[DFT-r2SCAN] C2CrTi (R-3m) (remark: the magnetic order is undecided): magnetic moment = 0.45 μB per atom
[r²SCAN+rVV10, against HSE06's band edges] TiPtSi (F-43m), interstitial H: donor depth below E_c = 0.53 eV, acceptor level above the VBM = 1.15 eV, ionization energy of the deepest defect level, measured from the nearer band edge = 0.53 eV, H⁺ interstitial formation energy at the valence band edge = 0.97 eV